Simulation summary

With DFT-PBEsol, we obtain for Rh<sub>2</sub>Sn<sub>2</sub>Sr (I4/mmm) a volume of the unit cell (Z = 2) of 221.1 Å³ and a volume per atom of 22.11 Å³.
Calculations on As<sub>2</sub>Pt (Pa-3) with PBE0 yield a volume of the conventional unit cell of 213.7 Å³ and a number of formula units Z of 4.
With BEEF-vdW, we obtain for Au<sub>2</sub>BaSnSr (C2) a unit-cell volume of 306.8 Å³, a number of formula units Z of 2 and a volume per atom of 30.68 Å³.
With MACE-MPA-0 (machine-learned potential), we obtain for GeO<sub>5</sub>Pb<sub>3</sub> (P-43m) a conventional cell volume (9 atoms) of 158.7 Å³ and a volume per atom of 17.63 Å³.
With r2SCAN+rVV10, we obtain for Cl<sub>8</sub>K<sub>2</sub>Po (C2/m) a cell volume V of 722.0 Å³, a number of atoms in the cell of 22 and a volume per atom of 32.82 Å³.
Calculations on BeCd<sub>5</sub>S<sub>4</sub>Te<sub>2</sub> (P3m1) with DFT-PBEsol yield a cell volume (12 atoms) of 307.1 Å³.
With DFT-PBE, we obtain for La<sub>4</sub>Ni<sub>6</sub>Rh<sub>6</sub>Si (Im-3m) a volume of the conventional unit cell of 565.4 Å³ and a number of atoms in the cell of 34.
With DFT (r2SCAN), we obtain for Ag5InSb (P4/mmm) a volume of the unit cell (Z = 1) of 143.1 Å³ and a volume per atom of 20.45 Å³.